Interstitial Ga in Ga4SiO8 (C2/m) was studied in r2SCAN with HSE06 band edges (remark: further charges may be stable), where its emission bandwidth at 300 K for hole capture by a center of charge +1 equals 0.75 eV.
Cu(C4H4N2)(SCN) (P2_1, monoclinic) was studied in r2SCAN+rVV10, where its modulus of rigidity equals 8.4 GPa, its E equals 22.0 GPa, its Poisson's ratio equals 0.32, its crystallographic density D_x equals 2.14 g cm⁻³, its modulus of hydrostatic compression equals 18.6 GPa and its A_U equals 3.0.
CrGa4Rh5 (Pmmm, orthorhombic) was studied in r²SCAN, where its electric field gradient V_zz at Cr equals 0.79 ×10²¹ V/m², its electric field gradient asymmetry η at the chromium nucleus equals 0.70, its unsigned quadrupole coupling constant (QCC) of Cr equals 2.88 MHz and its highest nuclear quadrupole resonance frequency of chromium equals 1.55 MHz.
Mg8Sn (I4/mmm, tetragonal) was studied in r²SCAN, where its C11 equals 72.4 GPa, its C12 equals 26.1 GPa, its C13 equals 28.2 GPa, its C33 equals 71.5 GPa, its C44 equals 24.0 GPa and its C66 equals 16.8 GPa.
GeMgO4Zn2 (Pmm2, orthorhombic) was studied in rVV10, where its softest optical mode frequency at q = 0 (negative if unstable) equals 86.24 cm^-1.
Within r²SCAN, PrRu3B2 (P6/mmm) is found to have a free-carrier plasma energy without interband screening of 4.55 eV, a lowest unscreened intraband plasma energy over electric-field directions of 4.11 eV, a lowest bulk plasmon energy of 15.13 eV, a −Re(ε)/Im(ε) at a wavelength of 633 nm of 0.06, a solar absorptance at zero transmittance of 39 % and a T_vis of a 10 nm film of 32 %.
Within r²SCAN, the Mössbauer signal from 119Sn nuclei in Ir2LaSn2 (P4/nmm, tetragonal) is found to have a mean isomer shift δ with respect to CaSnO3 or SnO2 of 1.52 mm/s.
Within r²SCAN, Al4Mg (Immm, orthorhombic) is found to have a width of the hyperbolic frequency range of 0.00 eV and a mean interband ε″ (800–2500 nm) of 59.
Within HSE06+D3, Be4Po3Se (Pmn2_1, orthorhombic) is found to have a calculated VBM–CBM gap of 2.55 eV.
Holes in In2F3 (C2/m) was studied in r2SCAN + SOC, where its peak relaxation-time-normalized power factor at 300 K equals 7.0 ×10¹⁰ W/(m K² s), its peak relaxation-time-normalized power factor at 600 K equals 17 ×10¹⁰ W/(m K² s) and its peak relaxation-time-normalized power factor at 900 K equals 26 ×10¹⁰ W/(m K² s).
AlCaGaIn2 (I-4m2, tetragonal) was studied in PET-OMAD-S (machine-learned potential), where its softest optical mode frequency at q = 0 (negative if unstable) equals -59.14 cm^-1.
CaC2O4·3H2O (P-1, triclinic) was studied in r2SCAN+rVV10, where its C45 equals 1.4 GPa, its C46 equals 2.4 GPa and its C56 equals -6.0 GPa.
Within HSE06, Cd2Cl6V (R-3, rhombohedral) is found to have a magnitude of the largest V magnetic moment within atomic spheres of 2.49 μ_B.
Within PET-OMat-S (machine-learned potential), Ag5Sn (P-62m) (-1% biaxial strain in the (0001) plane) is found to have a softest optical mode frequency at q = 0 (negative if unstable) of 52.22 cm^-1.
YNb2Co2 (I4/mmm) was studied in r²SCAN, where its electric field gradient V_zz at Co equals -4.14 ×10²¹ V/m², its electric field gradient asymmetry η at the cobalt nucleus equals 0.00, its unsigned quadrupole coupling constant (QCC) of Co equals 42.0 MHz and its highest nuclear quadrupole resonance frequency of cobalt equals 9.00 MHz.
HfNTiZn (Cmcm, orthorhombic) was studied in r²SCAN, where its C44 equals 101 GPa, its C55 equals 119 GPa and its C66 equals 129 GPa.